First-principles data

## C10H12N2 [P21/c]
rVV10 results
unit cell volume (Z = 2): 407.7 Å³
volume per atom: 8.494 Å³

## HP2OF5 [P21/m]
r2SCAN+D4 results
unit cell volume: 265.7 Å³
number of atoms in the cell: 18

## NiZnSi2O6 [C2/c]
r2SCAN+U results
unit cell volume (Z = 4): 430.8 Å³

## IrSc2O6 [P321]
r²SCAN results
unit cell volume (Z = 3): 315.6 Å³
volume per atom: 11.69 Å³

## Sn [P63/mmc]
GGA-PBE results
unit cell volume (8 atoms): 293.9 Å³
volume per atom: 36.73 Å³

## Ti8W2Os7Si2 [I4/mmm]
r²SCAN results
unit cell volume: 554.0 Å³
number of atoms in the cell: 38
volume per atom: 14.58 Å³

## NiCoLa4 [P21/m]
r²SCAN results
unit cell volume: 349.9 Å³
number of atoms in the cell: 12
volume per atom: 29.16 Å³

## KBr2 [R-3m]
MACE-MPA-0+D3(BJ) (machine-learned potential) results
unit cell volume (hexagonal axes, Z = 6): 780.9 Å³

## AlIn3AsSb3 [Pm]
r²SCAN results
unit cell volume: 255.7 Å³
number of formula units Z: 1

## VHfSe4 [P-3m1]
PBE+D3(BJ) results
unit cell volume: 258.3 Å³
number of atoms in the cell: 12

## AlBaGeH [P3m1]
GGA-PBE results
unit cell volume (Z = 1): 87.34 Å³

## Al2Cr5Mo [P-4m2]
MACE-MPA-0 (machine-learned potential) results
unit cell volume (8 atoms): 102.9 Å³
volume per atom: 12.86 Å³

## NaCdAs [Pnma]
GGA-PBE results
unit cell volume (Z = 4): 281.2 Å³

## W2Si3As3Se4 [P-6]
r2SCAN+rVV10 results
unit cell volume (Z = 2): 545.3 Å³

## MnFe3Te4 [P-42m]
LDA results
unit cell volume (8 atoms): 167.8 Å³
volume per atom: 20.98 Å³

## Pt2GaGe [Pmn21]
r²SCAN results
unit cell volume (Z = 2): 129.0 Å³

## NbBaSbO6 [Cm]
MACE-MPA-0+D3(BJ) (machine-learned potential) results
unit cell volume: 292.3 Å³
number of formula units Z: 2
volume per atom: 16.24 Å³

## Mn2PtAu [P4/mmm]
GGA-PBE results
unit cell volume (4 atoms): 62.28 Å³

## Au3SiP7 [P21/m]
r²SCAN results
unit cell volume: 400.2 Å³
number of atoms in the cell: 22

## ordered Sn0.5Ge0.25Si0.25 [P3m1]
GFN1-xTB (tight binding) results
unit cell volume (4 atoms): 110.6 Å³

## CuBSSe [I212121]
PET-OMat-S (machine-learned potential) results
unit cell volume (Z = 4): 249.8 Å³
volume per atom: 15.61 Å³

## V9Fe3Ga4 [Pm]
r²SCAN results
unit cell volume: 207.5 Å³
number of atoms in the cell: 16

## In2CdAlAg4La2 [P4mm]
vdW-DF3-opt1 results
unit cell volume: 231.6 Å³
number of atoms in the cell: 10
volume per atom: 23.16 Å³

## ScCaSb2 [I4/mmm]
r2SCAN+rVV10 results
unit cell volume (16 atoms): 447.5 Å³

## InAu3Mn [P21/m]
HSE06 results
unit cell volume (Z = 2): 181.1 Å³

## CuAgRbBr6 [Cm]
r2SCAN+rVV10 results
unit cell volume (18 atoms): 525.6 Å³

## NiNb2O6 [Pbcn]
rVV10 results
unit cell volume (Z = 4): 413.3 Å³

## SnAuLi2 [F-43m]
r²SCAN results
unit cell volume: 271.5 Å³
number of atoms in the cell: 16
volume per atom: 16.97 Å³

## Al3Ir2CoZr3 [P-62m]
r²SCAN results
unit cell volume (Z = 1): 150.8 Å³
volume per atom: 16.76 Å³

## BN [F-43m]
PET-OMAD-S (machine-learned potential) results
unit cell volume: 46.83 Å³
number of formula units Z: 4
volume per atom: 5.854 Å³

## InAu2SbO4 [P2/m]
SevenNet-0 (machine-learned potential) results
unit cell volume (Z = 1): 130.6 Å³
volume per atom: 16.32 Å³

## ScNiSi2 [Cmcm]
r²SCAN results
unit cell volume (Z = 4): 235.5 Å³